{"compound": "YC (yttrium monocarbide)", "space_group": "R3̄m", "method": "PET-OMAD-S (machine-learned potential)", "volume of the conventional unit cell (hexagonal axes, Z = 6) [Å³]": 187.8, "volume per atom [Å³]": 15.65}
{"compound": "K2 Na1 O8 V1", "space_group": "I4̄2m", "method": "r²SCAN+D3(BJ)", "unit cell volume [Å³]": 308.8, "number of formula units Z": 2}
{"compound": "Al2 B3 Sb5", "space_group": "C2", "method": "MACE-MPA-0 (machine-learned potential)", "volume of the unit cell [Å³]": 448.2, "number of atoms in the cell": 20}
{"compound": "TcO(SO₄)·H₂O", "space_group": "P1̄", "method": "r²SCAN", "unit-cell volume [Å³]": 224.4, "number of formula units Z": 2}
{"compound": "Au2 Ba1 Ge1 Se4", "space_group": "I222", "method": "r²SCAN+rVV10", "volume of the unit cell (Z = 2) [Å³]": 440.2}
{"compound": "Al5 As1 P2 Sb2", "space_group": "R3m", "method": "HSE06", "cell volume V (hexagonal axes, 30 atoms) [Å³]": 729.5}
{"compound": "K1 P1 Sn1", "space_group": "P6₃mc", "method": "r²SCAN", "unit cell volume [Å³]": 177.6, "number of atoms in the cell": 6, "volume per atom [Å³]": 29.60}
{"compound": "Eu4 S1 Se2 Te1", "space_group": "Cmmm", "method": "r²SCAN", "cell volume [Å³]": 469.6, "number of formula units Z": 2}
{"compound": "Ba1 Mg1 S1 Te1", "space_group": "R3m", "method": "PBE", "unit cell volume (hexagonal axes, Z = 3) [Å³]": 358.3}
{"compound": "Te4 Th1", "space_group": "P4/mcc", "method": "r²SCAN+rVV10", "unit cell volume (Z = 2) [Å³]": 377.9}
{"compound": "Au2 Cs4 Cu2 S1 Se2 Te1", "space_group": "P1", "method": "HSE06", "unit cell volume [Å³]": 483.0, "number of formula units Z": 1, "volume per atom [Å³]": 40.25}
{"compound": "L12-ordered Au₃Cu", "method": "PET-OMat-S (machine-learned potential)", "unit cell volume (4 atoms) [Å³]": 65.91}
{"compound": "Ga3NP2", "space_group": "P3m1", "method": "PBEsol", "cell volume (Z = 1) [Å³]": 102.5}
{"compound": "Ag1 Au1 Sb1", "space_group": "P4/nmm", "method": "r²SCAN", "volume of the conventional unit cell [Å³]": 128.5, "number of formula units Z": 2, "volume per atom [Å³]": 21.41}
{"compound": "Cl3 Cs1 Hg1", "space_group": "P4/mbm", "method": "HSE06", "volume of the unit cell [Å³]": 328.2, "number of atoms in the cell": 10}
{"compound": "Cd1 Mg4 S5", "space_group": "R3m", "method": "PBEsol", "conventional cell volume (hexagonal axes) [Å³]": 689.7, "number of formula units Z": 3, "volume per atom [Å³]": 22.99}
{"compound": "Al1 As3 In2", "space_group": "I4/mmm", "method": "PET-MAD-S 1.6 (machine-learned potential)", "conventional cell volume (Z = 2) [Å³]": 257.1, "volume per atom [Å³]": 21.43}
{"compound": "Cr3MnGa2", "space_group": "P4mm", "method": "HSE06", "unit-cell volume [Å³]": 71.70, "number of atoms in the cell": 6}
{"compound": "Ge4 Pb1 Se3 Te2", "space_group": "R3m", "method": "PBEsol", "unit-cell volume (hexagonal axes, 30 atoms) [Å³]": 742.4, "volume per atom [Å³]": 24.75}
{"compound": "D03 Mg₃Pr", "method": "SCAN", "remark": "not the ground state", "cell volume [Å³]": 410.9, "number of atoms in the cell": 16, "volume per atom [Å³]": 25.68}
{"compound": "VSe4I", "space_group": "C2/c", "method": "r²SCAN+D4", "volume of the unit cell [Å³]": 675.4, "number of atoms in the cell": 24, "volume per atom [Å³]": 28.14}
{"compound": "Ca1 Ga3 La1", "space_group": "Cmcm", "method": "r²SCAN", "cell volume (20 atoms) [Å³]": 498.4}
{"compound": "B2NP", "space_group": "R3m", "method": "PET-MAD-S 1.6 (machine-learned potential)", "volume of the conventional unit cell (hexagonal axes) [Å³]": 105.9, "number of atoms in the cell": 12, "volume per atom [Å³]": 8.826}
{"compound": "B12 O13 Si4", "space_group": "P3̄m1", "method": "r²SCAN", "unit cell volume (Z = 1) [Å³]": 348.0}